1. Sn3N4 (P31c, No. 159): PET-OMAD-S (machine-learned potential) volume of the unit cell (Z = 4) 473.3 Å³
2. V2OTeI2 (Pmm2, No. 25): rev-vdW-DF2 volume of the unit cell 135.2 Å³, number of formula units Z 1
3. InGaPSb (Pmm2): PBE volume of the unit cell 112.4 Å³, number of formula units Z 1
4. C4H4Cl4O3 (P21/c, No. 14): r2SCAN+rVV10 volume of the unit cell 817.2 Å³, number of atoms in the cell 60
5. Hf2Ni5N (P21/m, No. 11): r²SCAN volume of the unit cell 771.2 Å³, number of formula units Z 8
6. C15H17N3O (P-1, No. 2): r2SCAN+rVV10 volume of the unit cell (72 atoms) 620.6 Å³, volume per atom 8.620 Å³
7. Mo2C (Pnnm, No. 58): HSE06 volume of the unit cell 72.86 Å³, number of formula units Z 2
8. Ge2Sn (I-4m2, No. 119): GFN1-xTB (tight binding) volume of the unit cell (12 atoms) 321.6 Å³